compound & space group & theory & result \\
\hline
BaF$_{8}$Lu$_{2}$ & C2/m, no. 12 & GGA-PBE & unit cell volume 308.9 Å³; number of atoms in the cell 22 \\
F$_{3}$Na$_{3}$O$_{3}$W & R3, no. 146 & r2SCAN+rVV10 & unit cell volume (hexagonal axes, 30 atoms) 387.9 Å³ \\
LiIn3P2S2 & P-4m2 & r²SCAN & unit cell volume (8 atoms) 194.2 Å³ \\
LiN$_{2}$V & I$\bar{4}$2d, no. 122 & GGA-PBEsol & unit cell volume (16 atoms) 178.1 Å³ \\
Li2Sc2CO2 & R-3m & GGA-PBEsol & unit cell volume (hexagonal axes, 21 atoms) 213.2 Å³ \\
GeSi$_{6}$Sn & R3m, no. 160 & PET-MAD-S 1.6 (machine-learned potential) & unit cell volume (hexagonal axes) 530.0 Å³; number of formula units Z 3 \\
Ba$_{2}$Ge$_{2}$MgZn & P$\bar{4}$m2, no. 115 & DFT-LDA & unit cell volume 153.1 Å³; number of formula units Z 1 \\
Sn2SSe & P4/mmm & rSCAN & unit cell volume (4 atoms) 103.3 Å³ \\
Mg6AlSn & P-6m2 & SevenNet-l3i5 (machine-learned potential) & unit cell volume 175.3 Å³; number of formula units Z 1; volume per atom 21.92 Å³ \\
FrFe(CO3)2 & R-3 & r2SCAN+U & unit cell volume (hexagonal axes) 435.0 Å³; number of atoms in the cell 30 \\
AsPdRh & P$\bar{6}$2m, no. 189 & r²SCAN & unit cell volume 133.7 Å³; number of formula units Z 3 \\
Cd2Sn2As3Sb & P1 & PET-MAD-S 1.6+D3(BJ) (machine-learned potential) & unit cell volume 235.0 Å³; number of formula units Z 1; volume per atom 29.37 Å³ \\
CdMg$_{3}$O$_{8}$Sn$_{2}$ & Pm, no. 6 & r²SCAN & unit cell volume (14 atoms) 162.1 Å³ \\
Li$_{4}$MgO$_{3}$ & Pbcn, no. 60 & HSE & unit cell volume (Z = 8) 590.7 Å³ \\
Fe$_{6}$H$_{8}$Hf$_{3}$ & I4$_{1}$/a, no. 88 & GGA-PBEsol & unit cell volume (Z = 4) 571.9 Å³; volume per atom 8.410 Å³ \\
MgScY$_{2}$ & P4mm, no. 99 & HSEsol & unit cell volume 111.6 Å³; number of atoms in the cell 4 \\
Al$_{2}$AsSb & F$\bar{4}$3m, no. 216 & GGA-PBEsol & unit cell volume 1668 Å³; number of formula units Z 16 \\
CsRb$_{3}$S$_{8}$Sc$_{4}$ & R3m, no. 160 & MACE-MPA-0 (machine-learned potential) & unit cell volume (hexagonal axes) 1213 Å³; number of formula units Z 3 \\
LaAgOSe & P4/nmm & r²SCAN & unit cell volume (Z = 2) 160.6 Å³ \\
CuIrO$_{5}$Pb & C2/c, no. 15 & r²SCAN & unit cell volume (Z = 4) 417.6 Å³ \\
bismuth zinc oxyborate & Pba2, no. 32 & optB88-vdW & unit cell volume (Z = 4) 592.3 Å³ \\
burnt lime & - & r2SCAN+rVV10 & unit cell volume 109.0 Å³; number of atoms in the cell 8 \\
gallium oxide hydroxide & Cmc2$_{1}$, no. 36 & r²SCAN & unit cell volume 141.6 Å³; number of formula units Z 4 \\
LuNi$_{2}$ Laves phase & Fd$\bar{3}$m, no. 227 & MACE-MPA-0 (machine-learned potential) & unit cell volume (24 atoms) 355.3 Å³ \\
F$_{4}$MgPb & Cmc2$_{1}$, no. 36 & r2SCAN+rVV10 & unit cell volume 318.7 Å³; number of formula units Z 4 \\
Cr2AlB2 & Cmmm & OFR2 & unit cell volume 92.83 Å³; number of atoms in the cell 10; volume per atom 9.283 Å³ \\
tetragonal zirconium(IV) oxide & - & r2SCAN+SOC & unit cell volume 67.81 Å³; number of atoms in the cell 6 \\
silver sesquioxide & Fdd2, no. 43 & r²SCAN & unit cell volume 500.4 Å³; number of formula units Z 8 \\
CaN$_{3}$Ti$_{2}$ & P$\bar{3}$m1, no. 164 & r²SCAN & unit cell volume 64.74 Å³; number of formula units Z 1 \\
wolframite-type magnesium wolframate & - & PBE+D3 & unit cell volume 132.6 Å³; number of formula units Z 2 \\
Ga$_{9}$Hf$_{2}$Y & P4/mmm, no. 123 & r²SCAN & unit cell volume (Z = 1) 210.2 Å³ \\
BiO$_{6}$PdSr$_{2}$ & P2$_{1}$/c, no. 14 & r²SCAN & unit cell volume (20 atoms) 274.2 Å³ \\